Simulation summary

| crystal | symmetry | case | theory | cell volume per atom [Å³ per atom] |
|---|---|---|---|---|
| NaCl-type barium polonide | - | - | r2SCAN | 46.7 |
| In5AlP4As2 | P3m1 | +1% biaxial strain in the (11-20) plane | PBEsol | 25.7 |
| Cl6 In1 Na3 | R3, No. 146 | pressure: 1 GPa | r2SCAN+SOC | 24.0 |
| In1 Mg1 Pd2 | P4/mmm, No. 123 | - | r2SCAN | 16.6 |